Computed values

crystal	space group	method	result
InGaSe₂	R3m	PBE+D3(BJ)	cell volume V (hexagonal axes) 320.5 Å³; number of formula units Z 3
SiO₂	I-43m	DFT (r2SCAN)	cell volume V (36 atoms) 673.6 Å³
Cd3Hg3S2Se4	P3m1	hybrid DFT (HSE06)	cell volume V 337.5 Å³; number of formula units Z 1; volume per atom 28.12 Å³
MnP-type WP	Pnma	PET-MAD-S 1.6 (machine-learned potential)	cell volume V 116.3 Å³; number of formula units Z 4
Mo₂NbCN₂	I4mm	DFT (r2SCAN)	cell volume V 129.6 Å³; number of formula units Z 2
GaInAsBi	R3m	PET-MAD-S 1.6 (machine-learned potential)	cell volume V (hexagonal axes, 12 atoms) 361.8 Å³
MgYCuP₂	P3m1	DFT (r2SCAN)	cell volume V (5 atoms) 94.56 Å³; volume per atom 18.91 Å³
Ta2Mo5	I4/mmm	r2SCAN-L	cell volume V 230.0 Å³; number of atoms in the cell 14
KNdO₂	R-3m	hybrid DFT (HSE06)	cell volume V (hexagonal axes, 12 atoms) 213.2 Å³
HfV	Pm-3m	DFT (r2SCAN)	cell volume V 37.45 Å³; number of atoms in the cell 2
CaBi2HfO6	R3	DFT (PBEsol)	cell volume V (hexagonal axes, 30 atoms) 440.5 Å³; volume per atom 14.68 Å³
Sc2PdAgGa4	Amm2	DFT (r2SCAN)	cell volume V (Z = 2) 274.6 Å³; volume per atom 17.16 Å³
Ag2PdAu9	C2/m	MACE-MPA-0 (machine-learned potential)	cell volume V (Z = 2) 426.5 Å³
MgLa2TiO6	P21/c	CHGNet 0.3.0 (machine-learned potential)	cell volume V (20 atoms) 250.2 Å³
FeB₄	Immm	AM05	cell volume V 71.12 Å³; number of atoms in the cell 10
NbV₂Ga₂	C2/m	DFT (r2SCAN)	cell volume V (Z = 2) 148.8 Å³
Cs₂TiO₂S	Cmcm	r2SCANh	cell volume V 554.6 Å³; number of atoms in the cell 24; volume per atom 23.11 Å³
MgZn₄Te₅	I-4m2	DFT (PBEsol)	cell volume V 578.8 Å³; number of formula units Z 2
AlPO₄	I-4	SevenNet-0 (machine-learned potential)	cell volume V 194.7 Å³; number of atoms in the cell 12; volume per atom 16.22 Å³
GaAl₄N₅	I4/m	hybrid DFT (HSE06)	cell volume V (20 atoms) 168.6 Å³
NaFeO2	Pna21	DFT (PBEsol)	cell volume V (Z = 4) 212.3 Å³
Rb₂PdC₂	P-3m1	DFT (PBEsol)	cell volume V 129.2 Å³; number of formula units Z 1
InGa₂AlO₆	Cm	MACE-MPA-0 (machine-learned potential)	cell volume V 231.8 Å³; number of atoms in the cell 20; volume per atom 11.59 Å³
TiRuIrAl	F-43m	DFT (PBEsol)	cell volume V 220.0 Å³; number of formula units Z 4